Computed values

r²SCAN predicts that Ba2Mg12Zn5 [R-3m] has a colour parameter L* of 90, a CIELAB a* (+ red, − green) of 1, a b* of 1 and a chroma in the CIE L*a*b* colour space of 1.
r²SCAN predicts that Pt6Ag5 [C2/m] has a colour parameter L* of 84, a CIELAB a* (+ red, − green) of 1, a b* of 5 and a chroma in the CIE L*a*b* colour space of 5.
r²SCAN predicts that BaAu₈Zn₄ [No. 139] has a colour parameter L* of 90, a CIELAB a* (+ red, − green) of -2, a b* of 6 and a chroma in the CIE L*a*b* colour space of 6.
r2SCAN+rVV10 predicts that Sn₃SeS₃ [No. 63] has a colour parameter L* of 70, a CIELAB a* (+ red, − green) of -4, a b* of -4 and a chroma in the CIE L*a*b* colour space of 5.
r²SCAN predicts that La₃Rh₄Sn₂ [No. 12] has a colour parameter L* of 76, a CIELAB a* (+ red, − green) of -1, a b* of -1 and a chroma in the CIE L*a*b* colour space of 2.
r²SCAN predicts that TiFe₄Rh [No. 216] has a colour parameter L* of 82, a CIELAB a* (+ red, − green) of 2, a b* of 8 and a chroma in the CIE L*a*b* colour space of 8.
r²SCAN gives Sc₆CN₂ [No. 12] a colour parameter L* of 65, a CIELAB a* (+ red, − green) of 9, a b* of 14 and a chroma in the CIE L*a*b* colour space of 16.
r²SCAN predicts that Sc₂Co₂Sn [No. 65] has a colour parameter L* of 77, a CIELAB a* (+ red, − green) of 0.00, a b* of 2 and a chroma in the CIE L*a*b* colour space of 2.
r²SCAN gives YPt₂Zn₂ [No. 139] a colour parameter L* of 79, a CIELAB a* (+ red, − green) of 3, a b* of 6 and a chroma in the CIE L*a*b* colour space of 7.
r²SCAN predicts that Ba₂Rh₄Si₅ [No. 63] has a colour parameter L* of 75, a CIELAB a* (+ red, − green) of 0.00, a b* of 0.00 and a chroma in the CIE L*a*b* colour space of 0.00.
r²SCAN gives La₂Pd₃Ge₃ [No. 59] a colour parameter L* of 69, a CIELAB a* (+ red, − green) of 3, a b* of 2 and a chroma in the CIE L*a*b* colour space of 3.